{"formula": "monoclinic Sc6P2OS3", "sg": "C2/m", "xc": "r2SCAN", "unscreened plasma frequency [eV]": 3.01, "vF,rms [×10⁵ m/s]": 4.20, "ρλ [×10⁻¹⁶ Ω m²]": 24.4, "minimum plasma frequency [eV]": 2.49, "largest principal plasma frequency [eV]": 3.38, "ρ0λ along the best axis [×10⁻¹⁶ Ω m²]": 21.0}
{"formula": "(10-10) hexagonal Pt3Ni surface", "sg": "P63/mmc", "case": "NiPt termination above 2 Pt", "xc": "r2SCAN", "atom-projected moment m of the Ni atoms closest to the surface [μ_B]": 1.10}